With r2SCAN+rVV10, we obtain for Pu(HPO3)2 (space group P-3m1) an energy above hull of 88 meV/atom, a cohesive energy of 5.18 eV/atom, a density of 4.55 g/cm³ and a formation energy with spin-orbit coupling of -2.237 eV/atom. With r2SCAN+rVV10, we obtain for SrYAgTe3 (space group Pnma) (at 300 K) a cubic forces at classical thermal displacements percent of harmonic of 22, a four phonon percent of heat carrying phonons scattering of 10 and a tunnelling percent of conductivity of 15. With r2SCAN with HSE06 band edges, we obtain for F_S in Cu6Zn3As4S12 (space group R3) (site 9b at 0.11 0.36 0.74, in the growth that favours it most) (remark: further charges may be stable) a formation energy with Fermi level in mid gap of 1.07 eV. Calculations on 119Sn Mössbauer spectroscopy of Sr3SnAs4 (space group Pnma) with r2SCAN+rVV10 yield an isomer shift against CaSnO3 or SnO2 (Sn) of 1.77 mm/s, a quadrupole splitting (Sn) of -0.42 mm/s, a field gradient Vzz (Sn) of 4.55 ×10²¹ V/m² and a field gradient's asymmetry (Sn) of 0.82.